According to r²SCAN+U, CaCrO<sub>4</sub>Pr in Cmc2<sub>1</sub> has a cell volume of 353.6 Å³ and a number of atoms in the cell of 28.
At the DFT (r2SCAN) level, Mg<sub>4</sub>S<sub>3</sub>Se<sub>2</sub>Zn in R3m shows a cell volume (hexagonal axes, 30 atoms) of 702.1 Å³.
According to PET-OMAD-S (machine-learned potential), B<sub>2</sub>CaS<sub>4</sub> in I4/m has a cell volume of 250.5 Å³, a number of formula units Z of 2 and a volume per atom of 17.90 Å³.
According to DFT (r2SCAN), Au<sub>5</sub>Ta in C2/m has a cell volume of 211.7 Å³ and a number of atoms in the cell of 12.
According to MACE-MPA-0+D3(BJ) (machine-learned potential), Al<sub>2</sub>GaInO<sub>6</sub> in R3 has a cell volume (hexagonal axes) of 293.5 Å³ and a number of atoms in the cell of 30.
At the BEEF-vdW level, O<sub>6</sub>RuSrTe in P312 shows a cell volume of 133.0 Å³ and a number of atoms in the cell of 9.
At the r²SCAN+D4 level, C<sub>8</sub>N<sub>4</sub>S<sub>8</sub> in P-1 shows a cell volume (20 atoms) of 400.6 Å³.
At the SevenNet-0 (machine-learned potential) level, AgAlMoTi in Pmmm (remark: doubtful: it relaxed to a cell whose proportions differ from the given one's by over 8%) shows a cell volume of 62.96 Å³ and a number of atoms in the cell of 4.
At the DFT (r2SCAN) level, GeSi7 in P-4m2 shows a cell volume of 163.2 Å³, a number of atoms in the cell of 8 and a volume per atom of 20.40 Å³.
According to DFT (PBE), HfSiGe2 in P-4m2 has a cell volume (Z = 1) of 101.0 Å³.
According to hybrid DFT (HSE06), tin sesquioxide in P2<sub>1</sub>/c has a cell volume (Z = 4) of 306.8 Å³ and a volume per atom of 15.34 Å³.
According to DFT-LDA, Al<sub>2</sub>Ir in P4/mmm has a cell volume of 49.45 Å³, a number of atoms in the cell of 3 and a volume per atom of 16.48 Å³.